DFT results

- Bi2S (space group P-3m1): r2SCAN volume of the unit cell 1129 Å³, number of atoms in the cell 36, volume per atom 31.37 Å³
- face-centered cubic zirconium: PET-OMAD-S (machine-learned potential) volume of the unit cell (4 atoms) 88.85 Å³
- Y2Si3O3N4 (space group P-421m): PBEsol volume of the unit cell (Z = 2) 280.3 Å³
- body-centered tetragonal indium: r2SCAN volume of the unit cell 52.55 Å³, number of atoms in the cell 2, volume per atom 26.28 Å³
- GaLuO3 (space group P3m1): RPBE+D3 volume of the unit cell 65.19 Å³, number of atoms in the cell 5
- Zn2Hg2S3Te (space group Cm): vdW-DF-C09 volume of the unit cell 396.5 Å³, number of formula units Z 2
- WPbBa2O6 (space group C2/m): optB88-vdW volume of the unit cell 330.4 Å³, number of formula units Z 2
- Al2PAs (space group P-4m2): LDA volume of the unit cell 84.68 Å³, number of atoms in the cell 4
- α-copper(I) azide: r2SCAN-L volume of the unit cell (32 atoms) 430.1 Å³
- Al2Rb2As2O (space group P-1): PBEsol volume of the unit cell 166.1 Å³, number of atoms in the cell 7
- Ca2K2Si2O7 (space group P6_3/mmc): r2SCAN volume of the unit cell 398.8 Å³, number of atoms in the cell 26, volume per atom 15.34 Å³
- CuGeSiP3 (space group Cm): PET-OMAD-S (machine-learned potential) volume of the unit cell (Z = 2) 219.7 Å³, volume per atom 18.31 Å³